DFT results

At the r²SCAN level, Pd8AuGa2 (space group C2/m) shows a plasma frequency of 4.54 eV, a √⟨v_F²⟩ of 5.12 ×10⁵ m/s, a product of resistivity and mean free path of 14.0 ×10⁻¹⁶ Ω m², a min. plasma freq. of 4.06 eV, a maximum plasma frequency of 4.92 eV and a resistivity–mean free path product along the best axis of 12.8 ×10⁻¹⁶ Ω m².

At the r²SCAN level, Ta₅RuPt₄ (space group P4/mmm) shows a plasma frequency of 5.65 eV, a √⟨v_F²⟩ of 5.47 ×10⁵ m/s, a product of resistivity and mean free path of 9.08 ×10⁻¹⁶ Ω m², a min. plasma freq. of 3.81 eV, a maximum plasma frequency of 6.37 eV and a resistivity–mean free path product along the best axis of 7.11 ×10⁻¹⁶ Ω m².

According to r²SCAN+rVV10, Ba₄AuZn (space group P4/mmm) has a plasma frequency of 2.83 eV, a √⟨v_F²⟩ of 3.74 ×10⁵ m/s, a product of resistivity and mean free path of 24.5 ×10⁻¹⁶ Ω m², a min. plasma freq. of 1.91 eV, a maximum plasma frequency of 3.20 eV and a resistivity–mean free path product along the best axis of 19.6 ×10⁻¹⁶ Ω m².

At the r²SCAN level, LaPdSn (space group Pnma) shows a plasma frequency of 2.78 eV, a √⟨v_F²⟩ of 2.95 ×10⁵ m/s, a product of resistivity and mean free path of 20.6 ×10⁻¹⁶ Ω m², a min. plasma freq. of 2.57 eV, a maximum plasma frequency of 3.12 eV and a resistivity–mean free path product along the best axis of 14.8 ×10⁻¹⁶ Ω m².

At the r²SCAN level, Zr₂RhAu₃ (space group P4mm) shows a plasma frequency of 3.26 eV, a √⟨v_F²⟩ of 3.67 ×10⁵ m/s, a product of resistivity and mean free path of 18.7 ×10⁻¹⁶ Ω m², a min. plasma freq. of 2.24 eV, a maximum plasma frequency of 3.66 eV and a resistivity–mean free path product along the best axis of 15.0 ×10⁻¹⁶ Ω m².

According to r²SCAN, Sc4RhPt2Ag (space group R-3m) has a plasma frequency of 4.80 eV, a √⟨v_F²⟩ of 5.84 ×10⁵ m/s, a product of resistivity and mean free path of 13.0 ×10⁻¹⁶ Ω m², a min. plasma freq. of 4.61 eV, a maximum plasma frequency of 4.89 eV and a resistivity–mean free path product along the best axis of 12.7 ×10⁻¹⁶ Ω m².

According to r²SCAN, Rh₂In₂Ga (space group P4/mbm) has a plasma frequency of 4.31 eV, a √⟨v_F²⟩ of 4.76 ×10⁵ m/s, a product of resistivity and mean free path of 15.0 ×10⁻¹⁶ Ω m², a min. plasma freq. of 3.63 eV, a maximum plasma frequency of 5.41 eV and a resistivity–mean free path product along the best axis of 12.0 ×10⁻¹⁶ Ω m².

According to r²SCAN, La₆NiGa₂ (space group P-62m) has a plasma frequency of 2.53 eV, a √⟨v_F²⟩ of 2.83 ×10⁵ m/s, a product of resistivity and mean free path of 23.0 ×10⁻¹⁶ Ω m², a min. plasma freq. of 1.96 eV, a maximum plasma frequency of 3.39 eV and a resistivity–mean free path product along the best axis of 13.2 ×10⁻¹⁶ Ω m².

According to r²SCAN+rVV10, Y₂Ag₃SnTe₆ (space group C2/m) has a plasma frequency of 1.86 eV, a √⟨v_F²⟩ of 4.48 ×10⁵ m/s, a product of resistivity and mean free path of 67.8 ×10⁻¹⁶ Ω m², a min. plasma freq. of 1.27 eV, a maximum plasma frequency of 2.13 eV and a resistivity–mean free path product along the best axis of 53.5 ×10⁻¹⁶ Ω m².

According to r²SCAN+rVV10, BaCu2BiSb (space group P4/nmm) has a plasma frequency of 4.49 eV, a √⟨v_F²⟩ of 7.86 ×10⁵ m/s, a product of resistivity and mean free path of 20.9 ×10⁻¹⁶ Ω m², a min. plasma freq. of 2.23 eV, a maximum plasma frequency of 5.27 eV and a resistivity–mean free path product along the best axis of 15.8 ×10⁻¹⁶ Ω m².

According to r²SCAN, Pd₆CuGa₅ (space group P2/m) has a plasma frequency of 6.92 eV, a √⟨v_F²⟩ of 8.58 ×10⁵ m/s, a product of resistivity and mean free path of 8.99 ×10⁻¹⁶ Ω m², a min. plasma freq. of 6.76 eV, a maximum plasma frequency of 7.03 eV and a resistivity–mean free path product along the best axis of 8.65 ×10⁻¹⁶ Ω m².

According to r²SCAN, NbPt4Zn3 (space group P4/mmm) has a plasma frequency of 5.82 eV, a √⟨v_F²⟩ of 8.16 ×10⁵ m/s, a product of resistivity and mean free path of 12.3 ×10⁻¹⁶ Ω m², a min. plasma freq. of 5.72 eV, a maximum plasma frequency of 6.02 eV and a resistivity–mean free path product along the best axis of 12.1 ×10⁻¹⁶ Ω m².

According to r²SCAN, TaVPd₄ (space group Pmmm) has a plasma frequency of 3.00 eV, a √⟨v_F²⟩ of 2.95 ×10⁵ m/s, a product of resistivity and mean free path of 18.5 ×10⁻¹⁶ Ω m², a min. plasma freq. of 2.49 eV, a maximum plasma frequency of 3.47 eV and a resistivity–mean free path product along the best axis of 14.7 ×10⁻¹⁶ Ω m².

According to r²SCAN, SrPdGe (space group P2₁3) has a plasma frequency of 2.47 eV, a √⟨v_F²⟩ of 5.23 ×10⁵ m/s and a product of resistivity and mean free path of 42.9 ×10⁻¹⁶ Ω m².

According to r²SCAN, Ca₆Ir₂Ag (space group Immm) has a plasma frequency of 2.22 eV, a √⟨v_F²⟩ of 3.21 ×10⁵ m/s, a product of resistivity and mean free path of 34.2 ×10⁻¹⁶ Ω m², a min. plasma freq. of 2.14 eV, a maximum plasma frequency of 2.29 eV and a resistivity–mean free path product along the best axis of 31.6 ×10⁻¹⁶ Ω m².

According to r²SCAN, PdPt₂Ag₄ (space group R-3m) has a plasma frequency of 6.65 eV, a √⟨v_F²⟩ of 8.32 ×10⁵ m/s, a product of resistivity and mean free path of 9.53 ×10⁻¹⁶ Ω m², a min. plasma freq. of 4.76 eV, a maximum plasma frequency of 7.42 eV and a resistivity–mean free path product along the best axis of 7.56 ×10⁻¹⁶ Ω m².